According to r2SCAN, Ba₂BiZnO₅ (space group Cmc2₁, No. 36) has a single-crystal elastic constant C44 of 36.6 GPa, a single-crystal elastic constant C55 of 30.3 GPa and a single-crystal elastic constant C66 of 41.5 GPa.